{"compound": "GaSeI", "space_group": "No. 156", "method": "r2SCAN+rVV10", "unit-cell volume [Å³]": 89.88, "number of formula units Z": 1}
{"compound": "Ta", "space_group": "Im-3m", "method": "HISS+SOC", "volume of the conventional unit cell [Å³]": 36.25, "number of atoms in the cell": 2}
{"compound": "Cs2HgTe2", "space_group": "No. 139", "method": "LDA", "volume of the conventional unit cell (Z = 2) [Å³]": 497.3, "volume per atom [Å³]": 49.73}
{"compound": "Mn2RuSi", "space_group": "I-4m2", "method": "r²SCAN", "volume of the conventional unit cell (8 atoms) [Å³]": 103.3, "volume per atom [Å³]": 12.91}
{"compound": "AgTe", "space_group": "Pnma", "method": "RPBE", "remark": "it relaxed far from the starting structure", "unit cell volume (32 atoms) [Å³]": 933.1}
{"compound": "In4Al3GaP6As2", "space_group": "No. 6", "method": "GFN1-xTB (tight binding)", "conventional cell volume [Å³]": 384.7, "number of formula units Z": 1}
{"compound": "GeH3Cl", "space_group": "Cmc21", "method": "r2SCAN+D3(BJ)", "unit-cell volume (Z = 4) [Å³]": 317.4}
{"compound": "tetragonal SiS2", "space_group": "I-42d", "method": "SevenNet-l3i5 (machine-learned potential)", "unit cell volume [Å³]": 279.7, "number of atoms in the cell": 12}